Calculated properties

We ran r²SCAN on Mn2AuSe4 (Fd-3m) and found that its bulk modulus is 71 GPa.
When Y3InO6 (P1) is calculated with r²SCAN, the bulk modulus is 152 GPa.